Computed values

| Crystal | Space group | Method | Result | experiment |
|---|---|---|---|---|
| SrSb | P63/mmc | r²SCAN | calculated density 4.64 g/cc; energy above the lowest-energy combination of other phases -17 meV/atom; E_coh per atom 3.34 eV per atom | - |
| ScIrSn | P-62m | r²SCAN | calculated density 10.47 g/cc; energy above the lowest-energy combination of other phases -38 meV/atom; E_coh per atom 5.66 eV per atom; D(E_F) 0.45 per eV per atom | - |
| AgRh3 | Pm-3m | GGA-PBEsol | calculated density 12.15 g/cc; mean nearest-neighbour distance 2.720 Å; lattice parameter a 3.847 Å; mean Rh–neighbor distance (12 nearest neighbors) 2.720 Å; mean Ag–neighbor distance (12 nearest neighbors) 2.720 Å | - |
| K2CuPdCl6 | Pc | r²SCAN+rVV10 | calculated density 3.15 g/cc; E_coh per atom 3.22 eV per atom | - |
| Na2CaCuH5 | I4/mcm | r²SCAN | calculated density 2.53 g/cc; E_coh per atom 2.57 eV per atom | - |
| TiAs | Fm-3m | r²SCAN | calculated density 5.89 g/cc; E_coh per atom 4.73 eV per atom | - |
| wolframite-type FeVO4 | - | r²SCAN+U | calculated density 4.76 g/cc; energy above the lowest-energy combination of other phases 30 meV/atom | FeVO4 (P-1): density = 3650 kg/m³ |
| Nb2RuSi | Cmmm | r²SCAN | calculated density 8.40 g/cc; E_coh per atom 6.20 eV per atom; D(E_F) 1.02 per eV per atom | - |
| Ti2V7Fe | P4/mmm | r²SCAN | calculated density 6.10 g/cc; energy above the lowest-energy combination of other phases 1 meV/atom; E_coh per atom 4.72 eV per atom; D(E_F) 1.09 per eV per atom | - |
| Ba2EuI4Cl2 | Cc | GGA-PBE | calculated density 3.97 g/cc; energy above the lowest-energy combination of other phases 72 meV/atom; E_coh per atom 3.51 eV per atom | - |
| GdZrH4 | P4/mmm | r²SCAN | calculated density 6.62 g/cc; energy above the lowest-energy combination of other phases 9 meV/atom; E_coh per atom 3.85 eV per atom; D(E_F) 0.14 per eV per atom | - |
| Cs2NaLuCl6 | P-3m1 | GGA-PBE | calculated density 3.26 g/cc; energy above the lowest-energy combination of other phases 23 meV/atom; E_coh per atom 3.67 eV per atom | - |
| HTT La2NiO4 | - | r²SCAN | calculated density 7.09 g/cc; energy above the lowest-energy combination of other phases -1 meV/atom; E_coh per atom 6.38 eV per atom | La2NiO4 (Fmmm): density = 7.02 g/cm³ (powder, 298 K, from literature cell parameters, X-ray density) |
| chalcopyrite CuInTe2 | - | r²SCAN | calculated density 5.94 g/cc; energy above the lowest-energy combination of other phases -31 meV/atom; E_coh per atom 3.07 eV per atom | density = 6.1 g/cm³ (chalcopyrite), cohesive energy = 2.78 eV per atom (mass spectrometry) |
| beta-K2CO3 | C2/c | r²SCAN | calculated density 2.47 g/cc; E_coh per atom 4.89 eV per atom | K2CO3 (monoclinic, P21/c): density = 2.43 g/cm³ (given as specific gravity) |
| Eu2Pd5AuH | Ima2 | r²SCAN | calculated density 11.33 g/cc; energy above the lowest-energy combination of other phases 31 meV/atom; E_coh per atom 3.99 eV per atom; D(E_F) 1.15 per eV per atom | - |